RhAs₂O₆ (C2/m, No. 12) was studied in r²SCAN, where its mean Rh Bader volume equals 14.2 Å^3, its mean As Bader volume equals 5.9 Å^3 and its mean O Bader volume equals 11.1 Å^3. Bi₅Sc₆Te (C2/m, No. 12) was studied in r2SCAN+rVV10, where its mean Sc Bader volume equals 12.7 Å^3, its mean Bi Bader volume equals 40.5 Å^3 and its mean Te Bader volume equals 39.1 Å^3. Ga₃ZnIr₄Sr₂ (P-4m2, No. 115) was studied in r²SCAN, where its mean Sr Bader volume equals 17.2 Å^3, its mean Ir Bader volume equals 24.7 Å^3, its mean Zn Bader volume equals 13.7 Å^3 and its mean Ga Bader volume equals 14.0 Å^3. Rh₆Fe₅Cr (Immm, No. 71) was studied in r²SCAN, where its mean Cr Bader volume equals 10.4 Å^3, its mean Fe Bader volume equals 10.3 Å^3 and its mean Rh Bader volume equals 16.7 Å^3.